{"compound": "Ti3Mo2Ni", "space_group": "P4/mmm", "method": "r2SCAN", "elastic stiffness C11 [GPa]": 232, "elastic stiffness C12 [GPa]": 165, "elastic stiffness C13 [GPa]": 125, "elastic stiffness C33 [GPa]": 275, "elastic stiffness C44 [GPa]": 18.7, "elastic stiffness C66 [GPa]": 25.1}
{"compound": "YOF", "space_group": "Pbca", "method": "r2SCAN", "elastic stiffness C11 [GPa]": 288, "elastic stiffness C12 [GPa]": 72.1, "elastic stiffness C13 [GPa]": 70.7, "elastic stiffness C22 [GPa]": 282, "elastic stiffness C23 [GPa]": 71.8, "elastic stiffness C33 [GPa]": 296}
{"compound": "Sr2LaGa11O20", "space_group": "Cm, #8", "method": "r2SCAN", "elastic stiffness C46 [GPa]": 3.1}
{"compound": "PtTi4S8", "space_group": "C2/m, #12", "method": "r2SCAN", "elastic stiffness C44 [GPa]": 57.3, "elastic stiffness C55 [GPa]": 28.5, "elastic stiffness C66 [GPa]": 21.3, "elastic stiffness C15 [GPa]": -1.9, "elastic stiffness C25 [GPa]": -8.5, "elastic stiffness C35 [GPa]": 6.9}